Simulation summary

| formula | symmetry | case | functional | remark | top zone-centre optical mode [cm-1] |
|---|---|---|---|---|---|
| Lu5O12ScW | P1 | cell parameters taken from YLu5WO12 | r²SCAN | without LO-TO splitting | 794 |
| AsB4N2P | P3m1 | - | r²SCAN | without LO-TO splitting | 1002 |
| Mo4Al3Pt | Fmm2 | - | SevenNet-l3i5 (machine-learned potential) | without LO-TO splitting | 309 |
| LiNiPd6Pt4 | I4/mmm | - | r²SCAN | without LO-TO splitting | 432 |
| Cu2N2Ti | P-3m1 | - | GGA-PBEsol | without LO-TO splitting | 575 |
| Co3VZn2 | P4/mmm | - | HSE | without LO-TO splitting | 297 |
| B3CFe8 | P422 | - | GGA-PBEsol | without LO-TO splitting | 586 |